Calculated properties

With r2SCAN meta-GGA, we obtain for the lanthanum ruthenium germanide La2RuGe in P2_1/m a unit-cell volume (8 atoms) of 204.7 Å³. Calculations on La2 P1 Te1 in R-3m with SevenNet-l3i5 (machine-learned potential) yield a unit-cell volume (hexagonal axes) of 371.9 Å³, a number of atoms in the cell of 12 and a volume per atom of 30.99 Å³. Calculations on Y2NiSnSe6 in P21/m with r2SCAN+rVV10 yield a unit-cell volume of 451.8 Å³ and a number of atoms in the cell of 20. Calculations on Zr2S3Se in P3m1 with SevenNet-l3i5+D3(BJ) (machine-learned potential) yield a unit-cell volume (6 atoms) of 137.1 Å³ and a volume per atom of 22.85 Å³. With r2SCAN+rVV10, we obtain for the radium cadmium oxide Ra2CdO3 in Imm2 a unit-cell volume of 241.8 Å³, a number of formula units Z of 2 and a volume per atom of 20.15 Å³. With r2SCAN+D3(BJ)-ATM+SOC, we obtain for Ba3GeAlSn2 in Imm2 a unit-cell volume (Z = 2) of 483.1 Å³. With DFT (PBE), we obtain for rock-salt TiC a unit-cell volume of 81.41 Å³ and a number of formula units Z of 4. Calculations on intermetallic Pt5Zn2Al in Pbam with r2SCAN meta-GGA yield a unit-cell volume (16 atoms) of 232.2 Å³. With r2SCAN meta-GGA, we obtain for the magnesium gallium selenide MgGa2Se4 in P-42m a unit-cell volume of 177.8 Å³ and a number of formula units Z of 1. Calculations on intermetallic Rb2NaGaBi2 in Ibam with DFT (PBE) yield a unit-cell volume of 921.4 Å³, a number of atoms in the cell of 24 and a volume per atom of 38.39 Å³. Calculations on La2BeCrO6 in Fm-3m with r2SCAN meta-GGA yield a unit-cell volume (40 atoms) of 426.4 Å³. Calculations on LaNbO4 in I41/a with DFT (PBE) yield a unit-cell volume of 345.6 Å³ and a number of atoms in the cell of 24. Calculations on chalcopyrite ZnGeP2 with revPBE+D3 yield a unit-cell volume of 310.4 Å³ and a number of atoms in the cell of 16. With PET-OMat-S (machine-learned potential), we obtain for the scandium titanium nitride ScTiN2 in P4/mmm a unit-cell volume (4 atoms) of 41.92 Å³. Calculations on Ta3W5MoAs in P4/nmm with r2SCAN meta-GGA yield a unit-cell volume of 328.6 Å³ and a number of atoms in the cell of 20. With GFN1-xTB (tight binding), we obtain for the indium gallium arsenide InGa3As4 in R3m a unit-cell volume (hexagonal axes) of 584.2 Å³ and a number of formula units Z of 3. With DFT (PBEsol), we obtain for CuGaO2 in I-42d a unit-cell volume of 186.2 Å³ and a number of atoms in the cell of 16. Calculations on Cs3LiPu2Se6 in C2/m with r2SCAN+rVV10 yield a unit-cell volume of 773.0 Å³ and a number of formula units Z of 2. Calculations on the titanium tantalum fluoride TiTaF7 in C222_1 with r2SCAN+U+rVV10 yield a unit-cell volume (36 atoms) of 484.2 Å³. With r2SCAN meta-GGA, we obtain for the thallium aluminum oxide TlAlO2 in R32 a unit-cell volume (hexagonal axes) of 356.4 Å³, a number of atoms in the cell of 24 and a volume per atom of 14.85 Å³. With DFT (PBEsol), we obtain for zinc-blende WC a unit-cell volume of 101.6 Å³, a number of formula units Z of 4 and a volume per atom of 12.70 Å³. With DFT (PBEsol), we obtain for the strontium ruthenium silicide Sr4RuSi in P4/nmm a unit-cell volume (12 atoms) of 454.0 Å³. With r2SCAN+D3(BJ), we obtain for C4H3N3 in Pc a unit-cell volume (20 atoms) of 207.4 Å³. With r2SCAN meta-GGA, we obtain for intermetallic Cr3Co in Pm-3n a unit-cell volume of 93.92 Å³ and a number of atoms in the cell of 8.